Computed values

compound; method; remark; result
quartz-type SiO2(0001) covered by Os(0001); r2SCAN+rVV10; this method failed a lab check: a work of adhesion's change between two substrates; "W_sep 0.34 J/m²; W_adh (upper limit 2 × metal surface energy) 0.34 J/m²; θ_c 155 °"
trigonal HfS2(0001)/rhombohedral CaSnO3(0001) stack; r2SCAN+rVV10; -; "W_sep 0.35 J/m²; smallest cross-interface atomic separation 2.86 Å; interfacial dipole 0.94 eV"
cubic KCl(100)/tetragonal OsAl2(001) stack, coincidence cell 2; r2SCAN+rVV10; -; "W_sep 0.320 J/m²; smallest cross-interface atomic separation 2.58 Å; interfacial dipole -1.42 eV"
tetragonal CoGa3(100)/cubic Fe(100) stack; r2SCAN+rVV10; -; "W_sep 3.79 J/m²; smallest cross-interface atomic separation 2.43 Å"
tetragonal Pt3Ge(101)/monoclinic MoO2(010) stack; r2SCAN+rVV10; -; "W_sep 1.52 J/m²; smallest cross-interface atomic separation 1.82 Å; contact potential difference Φ(Pt3Ge) − Φ(MoO2) -0.738 eV"
cubic ZrRh3(111)/orthorhombic BaGeO3(001) stack; r2SCAN+rVV10; this method failed a lab check: work of separation; W_sep 1.41 J/m²
cubic Ge(100)/tetragonal MgH2(100) stack; r2SCAN+rVV10; -; "W_sep 0.907 J/m²; smallest cross-interface atomic separation 1.59 Å; interfacial dipole 0.496 eV"
P4132 Ta3Al2C(100) on Pm-3n Nb3Au(100); r2SCAN+rVV10; -; "W_sep 4.78 J/m²; smallest cross-interface atomic separation 2.17 Å; contact potential difference Φ(Ta3Al2C) − Φ(Nb3Au) 0.19 eV"